Computed values

| crystal | symmetry | system | theory | remark | result |
|---|---|---|---|---|---|
| CuMg<sub>2</sub>Ba<sub>2</sub>P<sub>3</sub> | P6<sub>3</sub>/mmc | - | DFT-r2SCAN | - | elastic constant (C11) 108 GPa; elastic constant (C12) 34.1 GPa; elastic constant (C13) 30.8 GPa; elastic constant (C33) 110 GPa; elastic constant (C44) 43.0 GPa |
| GaAl4AsSb4 | Cm | - | DFT-PBEsol | - | hole mass (harmonic mean over directions) 0.158 m_e |
| Mn2GaGe | I4mm | (110) surface, 7.7 Å film | DFT-PBEsol | doubtful | surface energy 1.8 J/m² |
| WTaCSe<sub>2</sub> | P3m1 | - | BEEF-vdW | - | lowest optical phonon at the zone centre (negative if imaginary) 101.2 cm⁻¹ |
| InNiSr<sub>3</sub>O<sub>6</sub> | C2/c | (001) surface plane, terminated by half a layer of Ni, with O beneath, from the bulk band edges | r²SCAN+U | - | surface ionization energy 5.0 eV |
| Fm-3m PtIn2(110) on Pnma TiSi(210), fit 4 | - | - | r²SCAN+rVV10 | - | work of separation 2.01 J/m²; shortest distance across 2.32 Å; contact potential 0.00169 eV |
| InCd<sub>2</sub>NaTe<sub>4</sub> | I-42m | - | r²SCAN+rVV10 | - | energy above hull 27 meV/atom; cohesive energy 2.65 eV/atom; density 5.03 g/cm³; formation energy with spin-orbit coupling -0.590 eV/atom |
| TaCaSr<sub>2</sub>O<sub>6</sub> | C2/m | - | DFT-HSE06 | - | calculated band gap 0.1 eV |
| hcp indium | - | started as Cmcm | DFT-PBEsol | - | lowest optical phonon at the zone centre (negative if imaginary) 39.82 cm⁻¹ |
| BiSbS<sub>3</sub> | Pnma | no spin | r²SCAN+rVV10 | - | density 5.72 g/cm³; cohesive energy 3.30 eV/atom |
| Li3Bi7S12 | C2/m | - | DFT-r2SCAN | - | formation energy -0.7 eV per atom |
| B-Ta2O5 | C2/c | Au on Ta's site | DFT-HSE06 | - | emission width at 300 K (electron capture at charge -1) 0.73 eV |